Computed values

With r2SCAN, we obtain for RuTa3S6 (space group P6322) an electric field gradient Vzz at Ru of 3.47 ×10²¹ V/m², a ηQ(Ru) of 0.00, a magnitude of the Ru quadrupole coupling constant of 38.6 MHz, a highest-frequency Ru NQR line of 11.6 MHz, an electric field gradient Vzz at S of 4.94 ×10²¹ V/m² and a ηQ(S) of 0.14. With PET-OMat-S+D3(BJ) (machine-learned potential), we obtain for Ga2ScB3N6 (space group P-62m) (remark: doubtful: it relaxed to a cell whose proportions differ from the given one's by over 8%) a mean atomic volume of 13.0 A^3/atom. Calculations on a random alloy of CdxGe1−xSe (x = 0.932) (space group P63mc) with r2SCAN+rVV10 yield a mean atomic volume of 28.5 A^3/atom. Calculations on Cs6Au2OBr2 (space group C2/m) with r2SCAN+rVV10 yield an energy above hull (E_hull) of 97 meV/atom, an E_coh per atom of 2.76 eV/atom, a density ρ of 4.60 g/cm^3 and an energy of formation including the spin-orbit interaction of -1.087 eV/atom. Calculations on Ti5GeSi2 (space group Cmcm) (double counting: fixed, bands: r2scan, kelvin: 600) with r2SCAN+DMFT at 600 K with a fixed double counting, paramagnetic yield an energy gap from paramagnetic DMFT of 0.0 eV, a m*/m_band (DMFT) of 1.19, a γ per formula unit (DMFT) of 11.9 mJ/(mol K²), a maximum single-axis long-lived local moment of the paramagnetic phase from DMFT of 0.13 μ_B and a largest instantaneous local magnetic moment along one axis from DMFT of 1.62 μ_B. With r2SCAN, we obtain for a (21-30)-oriented surface of hexagonal gadolinium indate (terminated by In0.5O (out of GdInO3) over a half layer of O, GdIn0.5O (out of GdInO), a half layer of O and GdInO3, from the bulk band edges) a CBM depth below vacuum of 3.36 eV. With r2SCAN+rVV10, we obtain for amorphous arsenic-tellurium-selenium (29 at.% As, 56 at.% Te and 15 at.% Se) (remark: a learned potential made the glass; this method failed its lab check; its conductivities tend to be low) a thermal conductivity at 300 K from Allen-Feldman theory of 0.132 W/m-K and a 300 K thermal diffusivity of 0.109 mm²/s. Calculations on LiMn2P3O10 (space group P21/m) with Boltzmann equation in r2SCAN+U (remark: without scattering by spins) yield a lattice thermal conductivity anisotropy κ_max/κ_min at 300 K (r2SCAN+U, BTE) of 1.45, a lowest directional κL at 300 K (r2SCAN+U, phonon BTE) of 2.58 W/m-K and a mean phonon thermal conductivity κph at 300 K calculated using r2SCAN with a Hubbard U correction of 3.06 W/m-K.